Crystal & Space group & System & Functional & Remark & Result \\
\hline
intermetallic Mg$_{5}$HfAg$_{4}$ & P4/mmm & (1 1 0) face, 6.7 Å thick layer & PBEsol & - & density of electronic states g(E) within roughly 0.2 eV on either side of the Fermi level 0.523 states/eV per atom \\
Ba2U2O7 & Imma & - & r²SCAN+U & - & B$_{0}$ 112 GPa \\
a-(Hf$_{0.85}$Ti$_{0.15}$)O$_{2}$ & - & - & r²SCAN+rVV10 & a learned potential made the glass; this method failed its lab check; its conductivities tend to be low & AF thermal conductivity at 100 K 0.411 W/m-K; AF thermal conductivity at 150 K 0.577 W/m-K; AF thermal conductivity at 200 K 0.707 W/m-K; AF thermal conductivity at 250 K 0.804 W/m-K; AF thermal conductivity at 400 K 0.962 W/m-K; AF thermal conductivity at 500 K 1.01 W/m-K \\
Ag2Hg3Ga2S2Cl6 & P-1 & - & HSEsol & - & theoretical lowest direct bandgap 3.25 eV; theoretical fundamental gap including spin–orbit effects 3.14 eV; theoretical density 5.04 g/cm³; decomposition energy (negative if stable) 28 meV atom⁻¹ \\
Nb6RuZn & Pm-3 & - & r2SCAN & - & density of electronic states at ε$_{F}$ 0.56 per eV per atom \\
manganese gallium oxide Mn$_{3}$Ga$_{2}$O$_{8}$ & C2/m & - & r²SCAN+U and HSE06 & - & static dielectric constant ε$_{0}$ 11.3 \\
Ba2CuTeO6 & P-1 & - & r2SCAN & without LO-TO splitting & highest optical phonon frequency at Γ 696 1/cm \\
Y4Ag3Au & P4/mmm & - & r2SCAN & - & lightness (L*) 70; a* 7; b* 11; chroma (C*$_{ab}$) 13 \\
K$_{2}$Na$_{2}$ZrS$_{3}$Se & Cm & - & r2SCAN & doubtful: the cells may differ in a second way, such as a distortion that only some of them made, so their differences needn't come from the stated change & static dielectric constant ε$_{0}$ 5.0 \\
potassium copper zirconium selenide KCuZrSe$_{3}$ & Cmcm & conduction-band electrons & r²SCAN + spin-orbit coupling & The undoped crystal's own electrons and holes change the coefficient by 10 μV/K or more up to 10¹⁹ per cm³ at 600 K and up to 10²⁰ at 900 K, and the second set's often at heavier doping and lower temperature too. Those values hang on the gap, and on giving electrons and holes the same relaxation time. r2SCAN usually makes a gap too narrow. HSE06 gives these bands a gap of 0.96 eV & Seebeck coefficient (1e+18 cm⁻³ doping, 300 K) -613 uV/K; Seebeck coefficient (1e+19 cm⁻³ doping, 300 K) -416 uV/K; Seebeck coefficient (1e+20 cm⁻³ doping, 300 K) -227 uV/K; Seebeck coefficient (1e+21 cm⁻³ doping, 300 K) -57 uV/K \\
intermetallic La$_{2}$IrGa$_{3}$ & Cm & - & r2SCAN & - & worst-axis ρ$_{0λ}$ 35.4 ×10⁻¹⁶ Ω m² \\
calcium zinc nitride Ca$_{2}$ZnN$_{2}$ & I4/mmm & antisite Zn on the N sublattice (Zn$_{N}$) & r²SCAN with HSE06 band edges & further charges may be stable & number of singly occupied orbitals in the +3 charge state 0.00; number of singly occupied orbitals in the +1 charge state 0.00; number of singly occupied orbitals in the 0 charge state 1 \\
BaBiO2Br & I4mm & on the lattice of BaBiO2I & r2SCAN & without LO-TO splitting & highest optical phonon frequency at Γ 402 1/cm \\
RbNiO6I & P312 & - & HSE06+BSE & - & energy of the lowest optically active exciton 2.659 eV; E$_{onset}$ (α = 10 μm⁻¹) 2.509 eV \\
intermetallic MnAl$_{3}$ & Pnma & - & r2SCAN & - & magnetic moment per atom 0.00 μB per atom \\
intermetallic ZrPt$_{4}$Au$_{4}$ & I4/mmm & - & EAM (force field) & - & atomic volume 17.0 A^3/atom \\
Sr$_{3}$SbAs & Pmmn & - & r²SCAN+rVV10 & - & ∂E$_{g}$/∂p -32.7 meV/GPa; theoretical volumetric deformation potential of the energy gap 1.17 eV; theoretical rate of change of the minimum vertical gap with the natural logarithm of volume 0.90 eV; bulk modulus (K) 35.6 GPa \\
beta-InSe & P63/mmc & N on Se's site & r²SCAN+rVV10 with HSE06 band edges & - & emission FWHM at 300 K for electron capture in charge state 0 0.26 eV \\
Ni$_{3}$(PO$_{4}$)$_{2}$ & R-3m & - & r²SCAN+U & - & ΔH$_{f}$ -1.94 eV per atom \\
intermetallic ZrNb$_{9}$ & P4/m & (2 1 1) face & r2SCAN & - & workfunction 3.73 eV \\
hexagonal NbSe$_{2}$(0001) deposited on hexagonal SrPd$_{5}$(0001), fit 3 & - & - & r²SCAN+rVV10 & - & work per unit area to separate the interface into two free surfaces 1.95 J m-2; d$_{min}$ (film–substrate) 2.35 Å; work function of NbSe$_{2}$ minus that of SrPd$_{5}$ 1.97 eV \\
In$_{2}$TeS$_{4}$ & I4/m & neutral missing S atom (v$_{S}$), S-rich limit & r²SCAN+rVV10 & - & formation energy E$_{f}$ 1.67 eV \\
indium gallium arsenide InGa$_{4}$As$_{5}$ & I-4 & - & PET-OMAD-S (machine-learned potential) & without LO-TO splitting & highest optical phonon frequency at Γ 253 1/cm \\
AgSbS2 & P2/c & - & r2SCAN & - & first-neighbor distance r(Sb–S) 2.45 Å; first-neighbor distance r(Ag–S) 2.68 Å \\
rubidium copper manganese chloride Rb$_{3}$CuMn$_{2}$Cl$_{9}$ & C2/m & - & r²SCAN+U & - & ΔH$_{f}$ -1.73 eV per atom \\
intermetallic Y$_{3}$Mg$_{3}$PtZn$_{2}$ & P-62m & - & r2SCAN & - & mean net atomic charge of Y from Bader analysis 1.54 e; mean net atomic charge of Mg from Bader analysis 1.34 e; mean net atomic charge of Pt from Bader analysis -3.76 e; mean net atomic charge of Zn from Bader analysis -2.44 e \\
K5Ni2O4F & P4/ncc & - & r²SCAN+U & - & magnetic moment per atom 0.00 μB per atom \\
Li2TlBiBr6 & R-3 & - & r²SCAN+rVV10 & - & C$_{11}$ 33.1 GPa; C$_{12}$ 11.8 GPa; C$_{13}$ 9.7 GPa; C$_{33}$ 20.6 GPa; C$_{44}$ 6.5 GPa; C$_{14}$ -1.0 GPa \\
intermetallic VCrMn & I4mm & - & r2SCAN & - & magnetic moment per atom 0.00 μB per atom \\
intermetallic Sr$_{2}$Au$_{6}$InGa & C2/m & - & r2SCAN & - & ε″ (interband, 3 eV) 4.8; ε″ (interband, 5 eV) 4.6 \\
alpha-BiI & C2/m & - & r²SCAN+rVV10 & - & electron band mass 0.23 m_0 \\
2D heterostructure LaOBr/Bi$_{2}$Se$_{3}$ & - & - & r²SCAN+rVV10 & - & E$_{b}$ 11.1 meV/Å^2; van der Waals gap 3.43 Å; interlayer dipole step -0.0876 eV \\